DFT-r2SCAN run on VSrHO2 [P4/mmm, No. 123] finished: cell volume = 56.50 Å³, number of atoms in the cell = 5, volume per atom = 11.30 Å³
BEEF-vdW run on Cd2Mg2RbKCs2Sb4 [Fmm2, No. 42] finished: cell volume = 1777 Å³, number of formula units Z = 4
DFT-HSE06 run on MoBi2O6 [Aea2, No. 41] finished: cell volume V (Z = 8) = 1032 Å³
DFT-PBE run on double perovskite NbAlCa2O6 finished: volume of the unit cell = 226.6 Å³, number of formula units Z = 2
optB88-vdW run on RbTaSe2 [P-6m2] finished: unit-cell volume (Z = 1) = 96.87 Å³
MACE-MPA-0 (machine-learned potential) run on In2ScB3N6 [P31m, No. 157] finished: conventional cell volume = 123.3 Å³, number of formula units Z = 1
DFT-PBEsol run on Sc2NiO [R3m, No. 160] finished: conventional cell volume (hexagonal axes) = 162.2 Å³, number of formula units Z = 3, volume per atom = 13.52 Å³
DFT-r2SCAN run on WAgBa2O6 [I4/mmm, No. 139] finished: unit-cell volume (Z = 2) = 291.4 Å³
DFT-r2SCAN run on Mg2ScPN4 [Pmn21] finished: unit-cell volume (Z = 2) = 187.2 Å³
r²SCAN+rVV10 run on orthorhombic FeTe2 finished: volume of the unit cell = 125.5 Å³, number of formula units Z = 2
DFT (LDA) run on Pt2ZnHgSi4 [P-3m1] finished: unit cell volume (8 atoms) = 137.2 Å³, volume per atom = 17.15 Å³
DFT-PBEsol run on Ag3SbO4 [C2/c, No. 15] finished: cell volume V = 489.3 Å³, number of atoms in the cell = 32
DFT-HSE06 run on TiSe [P-6m2, No. 187] finished: volume of the unit cell (Z = 1) = 33.35 Å³
DFT-r2SCAN run on perovskite GaHoO3 finished: cell volume = 216.8 Å³, number of formula units Z = 4
DFT-HSE06 run on Ti2Lu2O7 [C2/m, No. 12] finished: cell volume = 312.8 Å³, number of atoms in the cell = 22, volume per atom = 14.22 Å³
DFT-r2SCAN run on V2TaSi6 [C222, No. 21] finished: conventional cell volume = 237.6 Å³, number of atoms in the cell = 18
DFT-PBEsol run on Mg2SiTeSe3 [Cm] finished: volume of the unit cell = 394.3 Å³, number of formula units Z = 2
DFT-r2SCAN run on Ba2Ge [I4/mcm, No. 140] finished: cell volume = 510.5 Å³, number of atoms in the cell = 12
DFT-r2SCAN run on Ga4Ni4Y3 [Immm, No. 71] finished: unit cell volume (Z = 2) = 385.9 Å³, volume per atom = 17.54 Å³
DFT-PBE run on WTaCN [R3m, No. 160] finished: unit cell volume (hexagonal axes) = 129.5 Å³, number of formula units Z = 3
SevenNet-0 (machine-learned potential) run on hcp In finished: volume of the unit cell (2 atoms) = 55.31 Å³
DFT-PBEsol run on InB2P2As [P3m1, No. 156] finished: cell volume = 96.71 Å³, number of formula units Z = 1
DFT-PBEsol run on MnCa2O3 [Immm, No. 71] finished: unit-cell volume = 150.0 Å³, number of formula units Z = 2
DFT (LDA) run on SnSb2Se2Te2 [R3m] finished: conventional cell volume (hexagonal axes, 21 atoms) = 592.4 Å³, volume per atom = 28.21 Å³